Simulation summary

- CoMoSi in P$\bar{6}$2m: GGA-PBEsol volume of the conventional unit cell (9 atoms) 110.9 Å³
- Bi$_2$SbZr$_3$ in Cmcm: HSEsol volume of the conventional unit cell (24 atoms) 569.7 Å³
- MoSe in C2/m: r2SCAN+rVV10 volume of the conventional unit cell 479.5 Å³, number of atoms in the cell 24
- SbTaTi in I4/mmm: PET-MAD-S 1.6 (machine-learned potential) volume of the conventional unit cell 233.2 Å³, number of formula units Z 4
- AuCuSn$_2$Y$_2$ in Pm: r²SCAN volume of the conventional unit cell (Z = 4) 570.2 Å³, volume per atom 23.76 Å³
- Na2AlInSi4O12 in C2: GGA-PBE volume of the conventional unit cell 449.6 Å³, number of formula units Z 2, volume per atom 11.24 Å³
- Ga$_2$Ge$_2$O$_8$Sr in P$\bar{3}$: r²SCAN volume of the conventional unit cell 197.4 Å³, number of atoms in the cell 13, volume per atom 15.18 Å³
- HfOZr$_3$ in Pm$\bar{3}$m: BEEF-vdW volume of the conventional unit cell 94.28 Å³, number of formula units Z 1, volume per atom 18.86 Å³
- Co$_2$MgSc in Cmcm: MACE-MPA-0 (machine-learned potential) volume of the conventional unit cell 234.0 Å³, number of atoms in the cell 16
- thio-LISICON GeLi$_4$S$_4$: r2SCANh volume of the conventional unit cell 669.2 Å³, number of formula units Z 4
- GdSi in Pnma: rVV10 volume of the conventional unit cell (8 atoms) 180.3 Å³, volume per atom 22.54 Å³
- MgCdTe2 in I-42d: MACE-MPA-0 (machine-learned potential) volume of the conventional unit cell 570.8 Å³, number of formula units Z 4